Computed values

compound & symmetry & theory & result \\
\hline
Pr7Co6Al7 & P4/mbm & r²SCAN & unit cell volume 818.8 Å³; number of formula units Z 2 \\
InSe$_{3}$ & P1 & rVV10 & volume of the conventional unit cell 238.7 Å³; number of formula units Z 2 \\
In$_{2}$CuCo$_{3}$ & P3m1 & PBEsol & unit cell volume (Z = 1) 85.38 Å³; volume per atom 14.23 Å³ \\
Pt3Au & P-6m2 & PET-OMat-S (machine-learned potential) & volume of the conventional unit cell 64.61 Å³; number of atoms in the cell 4; volume per atom 16.15 Å³ \\
AlAg$_{2}$AuSc$_{4}$ & R$\bar{3}$m & PBEsol & unit cell volume (hexagonal axes, 24 atoms) 460.7 Å³ \\
K2Hf(PO4)2 & P-3 & r2SCAN+rVV10 & unit cell volume 202.5 Å³; number of atoms in the cell 13; volume per atom 15.58 Å³ \\
Rh$_{3}$Ta & R$\bar{3}$m & PBEsol & volume of the unit cell (hexagonal axes) 512.2 Å³; number of atoms in the cell 36 \\
IrCo$_{2}$TaH & Pmma & r²SCAN & unit cell volume 106.8 Å³; number of formula units Z 2 \\
Cr$_{4}$MoZr & P$\bar{3}$m1 & PBE & volume of the unit cell (12 atoms) 169.4 Å³ \\
Ir3Rh3Ti2 & Pmmm & PBEsol & volume of the unit cell 111.1 Å³; number of formula units Z 1; volume per atom 13.89 Å³ \\
Mn$_{4}$WNb$_{5}$ & P4/mmm & PBEsol & cell volume V 144.6 Å³; number of atoms in the cell 10 \\
Ga$_{3}$Cu$_{3}$Rh & P6$_{3}$/m & PET-MAD-S 1.6 (machine-learned potential) & unit-cell volume 183.1 Å³; number of atoms in the cell 14 \\
VPtHfS$_{6}$ & P$\bar{3}$1c & rev-vdW-DF2 & volume of the conventional unit cell 353.0 Å³; number of atoms in the cell 18; volume per atom 19.61 Å³ \\
TlSiS3 & P-31m & r2SCAN+D4 & unit-cell volume 228.1 Å³; number of formula units Z 2; volume per atom 22.81 Å³ \\
Cs$_{6}$O$_{2}$BrCl & R3 & r2SCAN+rVV10 & unit cell volume (hexagonal axes) 1077 Å³; number of formula units Z 3; volume per atom 35.91 Å³ \\
MnNiHTeO$_{6}$ & P2$_{1}$ & r2SCAN+U & conventional cell volume 197.8 Å³; number of formula units Z 2; volume per atom 9.890 Å³ \\